DFT results

r²SCAN run on monoclinic Mo5C2 (C2/c, #15) finished: volume of the unit cell (28 atoms) = 362.6 Å³, volume per atom = 12.95 Å³
r²SCAN run on Sr7Ag3 (P63mc) finished: volume of the unit cell = 813.8 Å³, number of formula units Z = 2, volume per atom = 40.69 Å³
PBEsol run on wurtzite AlP finished: volume of the unit cell = 82.14 Å³, number of atoms in the cell = 4, volume per atom = 20.53 Å³
PBE run on orthorhombic Ga2Al2P3N (Fmm2, #42) finished: volume of the unit cell = 573.6 Å³, number of atoms in the cell = 32
AM05 run on forsterite (Mg2SiO4) (Pnma) finished: volume of the unit cell (Z = 4) = 293.7 Å³
HSE06 run on orthorhombic FePtNi2 (F222, #22) finished: volume of the unit cell (16 atoms) = 202.9 Å³, volume per atom = 12.68 Å³
BLYP run on CaAl4O7 (C2/c) finished: volume of the unit cell (48 atoms) = 624.0 Å³
r²SCAN run on orthorhombic PtIr3 (Cmmm, #65) finished: volume of the unit cell (8 atoms) = 115.7 Å³
PBEsol run on rhombohedral Zr8H9 (R32, #155) finished: volume of the unit cell (hexagonal axes, 51 atoms) = 595.7 Å³
r²SCAN run on tetragonal Nb2Cu (P4/nmm, #129) finished: volume of the unit cell (6 atoms) = 96.48 Å³
r2SCAN+D3(BJ) run on trigonal Sn2TeO6 (P-31m, #162) finished: volume of the unit cell = 125.1 Å³, number of atoms in the cell = 9, volume per atom = 13.90 Å³
PET-OMAD-S (machine-learned potential) run on Cu2Al3 (P-3m1) finished: volume of the unit cell (5 atoms) = 72.46 Å³
r2SCAN+D3(BJ) run on trigonal ZrSn3S7Se (P3m1, #156) finished: volume of the unit cell (12 atoms) = 279.8 Å³
r²SCAN run on orthorhombic LiGa2 (Imma, #74) finished: volume of the unit cell = 205.8 Å³, number of formula units Z = 4, volume per atom = 17.15 Å³
r2SCAN+rVV10 run on tetragonal ZrAg2In4 (P4/mmm, #123) finished: volume of the unit cell (7 atoms) = 151.5 Å³
r²SCAN run on triclinic Ag2GaBTe3Se (P1, #1) finished: volume of the unit cell (Z = 1) = 208.1 Å³, volume per atom = 26.02 Å³